When Si at the Sb position (SiSb) in CsSb(PO4)2 (space group P-3) (in the growth that favours it most) is calculated with r2SCAN with HSE06 band edges (remark: further charges may be stable), the formation energy for E_F in the middle of the band gap is 0.83 eV.
When Al at the Te position (AlTe) in Te2O3F2 (space group P-1) (site 2i at 0.12 0.4 0.22, in the growth that favours it most) is calculated with r2SCAN+rVV10 with HSE06 band edges (remark: further charges may be stable), the formation energy for E_F in the middle of the band gap is 2.37 eV.
We ran r2SCAN with HSE06 band edges on La at the Y position (LaY) in orthorhombic YF3 (in the growth that favours it most) and found that its formation energy for E_F in the middle of the band gap is 0.31 eV.
We ran r2SCAN with HSE06 band edges on Er at the Zr position (ErZr) in Cs2ZrF6 (space group P-3m1) (in the growth that favours it most) (remark: further charges may be stable) and found that its formation energy for E_F in the middle of the band gap is -0.74 eV.
When the O self-interstitial (O_i) in 2H delafossite AgAlO2 (in equilibrium with the phases into which the crystal would decompose) is calculated with r2SCAN with HSE06 band edges, the formation energy for E_F in the middle of the band gap is 3.81 eV.
We ran r2SCAN with HSE06 band edges on Cl at the O position (ClO) in Ca2Al2O5 (space group Ima2) (site 8c at 0.14 0.06 0.48, in the growth that favours it most) and found that its formation energy for E_F in the middle of the band gap is 2.34 eV.
When F at the Se position (FSe) in cubic CdSe (space group F-43m) (in the growth that favours it most) is calculated with r2SCAN+rVV10 with HSE06 band edges, the formation energy for E_F in the middle of the band gap is 0.73 eV.
We ran r2SCAN with HSE06 band edges on a vacancy on the Te sublattice (VTe) in β-TeO3 (in equilibrium with the phases into which the crystal would decompose) and found that its formation energy for E_F in the middle of the band gap is 6.52 eV.
We ran r2SCAN with HSE06 band edges on Zn on the In site (ZnIn) in cubic spinel ZnIn2O4 (in the growth that favours it most) and found that its formation energy for E_F in the middle of the band gap is 1.40 eV.
We ran r2SCAN with HSE06 band edges on B at the Si position (BSi) in coesite (SiO2) (site 8f at 0.22 0.41 0.46, in the growth that favours it most) (remark: further charges may be stable) and found that its formation energy for E_F in the middle of the band gap is 0.63 eV.
We ran r2SCAN with HSE06 band edges on a H interstitial defect (H_i) in cristobalite-type BAsO4 (in the growth that favours it most) and found that its formation energy for E_F in the middle of the band gap is 1.12 eV.
When a vacancy on the Ce sublattice (VCe) in CeHf3O8 (space group P-1) (in the growth that favours it most) is calculated with r2SCAN with HSE06 band edges, the formation energy for E_F in the middle of the band gap is 5.25 eV.
When Dy at the Cd position (DyCd) in ordered Mg0.125Cd0.875Te (space group F-43m) (site 4b at 0.5 0.5 0.5, in the growth that favours it most) is calculated with r2SCAN+rVV10 with HSE06 band edges (remark: further charges may be stable), the formation energy for E_F in the middle of the band gap is 0.86 eV.
When P at the Si position (PSi) in Pr5Si2O8(SeO3)3F (space group P-1) (site 2i at 0.12 0.72 0.38, in the growth that favours it most) is calculated with r2SCAN with HSE06 band edges, the formation energy for E_F in the middle of the band gap is 0.20 eV.
When a vacancy on the Ag sublattice (VAg) in Sr2YAg5S6 (space group C2/m) (site 4i at 0.35 0 0.04, in the growth that favours it most) is calculated with r2SCAN with HSE06 band edges, the formation energy for E_F in the middle of the band gap is 0.03 eV.
When a vacancy on the Na sublattice (VNa) in antifluorite Na2Se (in the growth that favours it most) is calculated with r2SCAN+rVV10 with HSE06 band edges (remark: further charges may be stable), the formation energy for E_F in the middle of the band gap is 0.64 eV.
When Al at the Mg position (AlMg) in ordered Mg0.25Cd0.5Zn0.25Se (space group I-4) (in the growth that favours it most) is calculated with r2SCAN+rVV10 with HSE06 band edges, the formation energy for E_F in the middle of the band gap is -0.54 eV.
When Zr on Dy's site in DyNbO4 (space group I41/a) (in the growth that favours it most) is calculated with r2SCAN with HSE06 band edges (remark: further charges may be stable), the formation energy for E_F in the middle of the band gap is -1.09 eV.
We ran r2SCAN with HSE06 band edges on N on P's site in IrSbP (space group P21/c) (in the growth that favours it most) and found that its formation energy for E_F in the middle of the band gap is 2.96 eV.
We ran r2SCAN+rVV10 with HSE06 band edges on Sb on Se's site in beta-GaSe (space group P63/mmc) (in the growth that favours it most) and found that its formation energy for E_F in the middle of the band gap is 0.64 eV.
We ran r2SCAN with HSE06 band edges on N at the O position (NO) in ordered In0.25Ga1.75O3 (space group P-1) (site 2i at 0.46 0.19 0.97, in the growth that favours it most) and found that its formation energy for E_F in the middle of the band gap is 2.77 eV.
We ran r2SCAN with HSE06 band edges on interstitial H in La2MgGeO6 (space group R-3) (in the growth that favours it most) and found that its formation energy for E_F in the middle of the band gap is 1.82 eV.
We ran r2SCAN with HSE06 band edges on N at the S position (NS) in HgBeS2 (space group Pna2_1) (site 4a at 0.11 0.16 0.6, in the growth that favours it most) and found that its formation energy for E_F in the middle of the band gap is 2.69 eV.
When Zr at the La position (ZrLa) in BaLa2O4 (space group Pnma) (site 4c at 0.07 0.25 0.89, in the growth that favours it most) is calculated with r2SCAN with HSE06 band edges (remark: further charges may be stable), the formation energy for E_F in the middle of the band gap is -0.82 eV.